Computed values

MoSi2O7 (space group Cc)
functional: r2SCAN meta-GGA
average volume per atom: 15 Å³ per atom

FeNi3Pt2 (space group Fmmm)
functional: r2SCAN meta-GGA
magnetization M: 1.0 Bohr magnetons per atom

HfZr2Ni4Ge4 (space group #71)
functional: r2SCAN meta-GGA
reflectance (λ = 450 nm): 49 %
reflectance (λ = 550 nm): 49 %
reflectance (λ = 633 nm): 51 %
reflectance (λ = 650 nm): 51 %

hexagonal plutonium trihydride (space group #194)
functional: r2SCAN meta-GGA
CBM effective mass: 0.42 m0

SrCaTi2O6 (space group #63)
functional: r2SCAN meta-GGA
closest Ti–O contact distance: 1.95 Å
closest Ca–O contact distance: 2.41 Å
closest Sr–O contact distance: 2.59 Å

L10 FePt (space group P4/mmm)
functional: PBEsol+DMFT
highest long-lived on-site d-electron moment in the paramagnetic (PM) phase: 2.672 μ_B
largest instantaneous d-electron local moment: 2.872 μ_B

AgAlSiSe4 (space group #82), aluminum-site titanium (TiAl)
functional: r²SCAN+rVV10 with HSE06 band edges
emission FWHM at room temperature for electron capture in charge state +1: 0.23 eV

Ba2Ag2Al3 (space group #12)
functional: r2SCAN meta-GGA
free-carrier plasma frequency: 3.38 eV
RMS Fermi velocity: 4.86 ×10⁵ m/s
ρλ: 22.9 ×10⁻¹⁶ Ω m²
minimum plasma frequency: 1.57 eV
largest principal value of ωp: 4.06 eV
resistivity–mean free path product along the best axis: 14.6 ×10⁻¹⁶ Ω m²

Ag2Al2TeSe3 (space group #5), aluminum-site iron (FeAl), at the defect's most favorable μ limit
functional: r²SCAN+rVV10 with HSE06 band edges
formation energy in the +1 charge state with the Fermi level at the valence band maximum: 0.48 eV
formation energy in the 0 charge state with the Fermi level at the valence band maximum: 0.32 eV
formation energy in the -1 charge state with the Fermi level at the valence band maximum: 1.64 eV
formation energy in the -2 charge state with the Fermi level at the valence band maximum: 4.50 eV

La6Sb3Se2S (space group #12), -1.5% strain applied along the [010] axis
functional: r2SCAN meta-GGA
min. optical phonon freq. at Γ (imag. as negative): 61.43 1/cm

Tl2S (space group P31m)
functional: r²SCAN+rVV10
exfoliation energy (E_exf): 23.2 meV/Å^2
per-atom exfoliation energy: 111 meV atom⁻¹
vacuum level shift ΔE_vac across the layer: 0.01 eV

Sr2Au4Ga3Ge (space group P-4m2)
functional: r2SCAN meta-GGA
reflectance (λ = 450 nm): 64 %
reflectance (λ = 550 nm): 68 %
reflectance (λ = 633 nm): 68 %
reflectance (λ = 650 nm): 68 %